Simulation summary

Within r2SCAN, potassium bismuthate (Cmcm) is found to have a density of 6.48 g/cm³, an energy above competing phases of 32 meV/atom and a cohesive energy of 3.59 eV/atom.

Within PBEsol, TiAgIr2 (P4/mmm) is found to have a density of 15.33 g/cm³, a mean distance to the nearest neighbour of 2.724 Å, a lattice constant a of 3.947 Å, a lattice constant c of 3.756 Å and a mean distance from the Ir site to its 12 nearest neighbours of 2.747 Å.

Within r²SCAN+rVV10, K3AlF6 (P21/c) (no spin) is found to have a density of 2.83 g/cm³ and a cohesive energy of 4.66 eV/atom.

Lu2(CN2)Cl4 (C2/m) was studied in r²SCAN+D4, where its density equals 4.36 g/cm³.

LiNi2FeO4 (Cmmm) was studied in r²SCAN+U, where its density equals 5.56 g/cm³ and its energy above competing phases equals 12 meV/atom.

Within r2SCAN, MgVO3 (R3c) is found to have a density of 4.17 g/cm³, a cohesive energy of 5.74 eV/atom and a states at Fermi level of 0.239 per eV per atom.

SrNi3O6 (Cmcm) was studied in r²SCAN+rVV10, where its density equals 4.97 g/cm³, its energy above competing phases equals 17 meV/atom and its cohesive energy equals 4.93 eV/atom.

CsLa2Te3 (R3m) was studied in r2SCAN, where its density equals 5.44 g/cm³, its cohesive energy equals 4.33 eV/atom and its states at Fermi level equals 0.363 per eV per atom.

Within r²SCAN+rVV10, Ba4OI3Cl3 (P6_3mc) is found to have a density of 4.69 g/cm³, an energy above competing phases of 32 meV/atom and a cohesive energy of 4.48 eV/atom.

Na2AuC6 (P-3m1) was studied in PBE, where its density equals 3.74 g/cm³, its energy above competing phases equals 56 meV/atom, its cohesive energy equals 5.86 eV/atom and its states at Fermi level equals 0.26 per eV per atom.

As measured, Ag2Te (P21/c) has a density of 8.5 g/cm³ (hessite). Within PBEsol, beta-silver telluride is found to have a density of 8.31 g/cm³ and a states at Fermi level of 0.02 per eV per atom.

Within r2SCAN, Cs4Cu2Fe4O9 (C2) is found to have a density of 4.71 g/cm³, an energy above competing phases of 38 meV/atom and a cohesive energy of 4.41 eV/atom.